First-principles data

compound & symmetry & case & functional & remark & result \\
\hline
NaNbB$_{4}$ & P6/mmm & - & r2SCAN & - & average interband ε₂ between 800 and 2500 nm 15 \\
Sr3Ga9Al2 & Immm & - & r2SCAN & - & product of resistivity and electron mean free path along the least favourable axis 19.1 ×10⁻¹⁶ Ω m² \\
RuIr & P4/nmm & - & HSE06 & - & calculated E$_{gap}$ 0.0 eV \\
SrBaCu2As2 & P-3m1 & - & PBEsol & - & softest optical mode frequency at q = 0 (negative if unstable) 78.01 cm-1 \\
Sc$_{2}$Ir$_{2}$Ga$_{3}$ & C2/m & - & r2SCAN & - & single-crystal elastic constant C44 83.8 GPa; single-crystal elastic constant C55 73.6 GPa; single-crystal elastic constant C66 41.3 GPa; single-crystal elastic constant C15 4.2 GPa; single-crystal elastic constant C25 -6.7 GPa; single-crystal elastic constant C35 32.8 GPa \\
Hg$_{2}$CdTe$_{2}$Se & Cmc2$_{1}$ & electron transport & r2SCAN+SOC & The undoped crystal's own electrons and holes change the coefficient by 10 μV/K or more up to 10¹⁸ per cm³ at 300 K, up to 10¹⁸ at 600 K and up to 10¹⁹ at 900 K, and the second set's often at heavier doping and lower temperature too. Those values hang on the gap, and on giving electrons and holes the same relaxation time. r2SCAN can close a real gap. HSE06 gives these bands a gap of 0.25 eV & thermoelectric power at 600 K and a carrier density of 1e+18 cm⁻³ -85 uV/K; thermoelectric power at 600 K and a carrier density of 1e+19 cm⁻³ -76 uV/K \\
Y$_{4}$Si$_{2}$O$_{7}$S$_{3}$ & I4$_{1}$/amd & electron transport & r2SCAN+SOC & - & thermoelectric power at 600 K and a carrier density of 1e+18 cm⁻³ -624 uV/K; thermoelectric power at 600 K and a carrier density of 1e+19 cm⁻³ -426 uV/K; thermoelectric power at 600 K and a carrier density of 1e+20 cm⁻³ -229 uV/K \\
MgZn5S4Se2 & P3m1 & at 4 GPa & PET-OMat-S (machine-learned potential) & - & volume 21 Å^3/atom \\
PrFe(CN)$_{6}$·4H$_{2}$O & Cmcm & - & r2SCAN+rVV10 & - & electric field gradient V$_{zz}$ at Fe 11.1 ×10²¹ V/m²; EFG asymmetry parameter η at the Fe site 0.81 \\
Mg6Zn2TeSe2S5 & P-4m2 & - & r2SCAN & - & bulk elastic modulus 58 GPa \\
PdAgZn$_{5}$ & Imma & - & r2SCAN & - & Pd 4d electron count per atom (filled states) 9.6; DOS-weighted average of E − E$_{F}$ over occupied Pd 4d states -3.48 eV; Ag 4d electron count per atom (filled states) 9.9; DOS-weighted average of E − E$_{F}$ over occupied Ag 4d states -5.15 eV; Zn 3d electron count per atom (filled states) 10; DOS-weighted average of E − E$_{F}$ over occupied Zn 3d states -7.61 eV \\
MnCoZn$_{4}$ & Immm & - & PBEsol+DMFT & - & maximum long-time d-shell magnetic moment in the paramagnetic phase 3.174 μ_B; highest instantaneous on-site magnetic moment of the d electrons 3.354 μ_B \\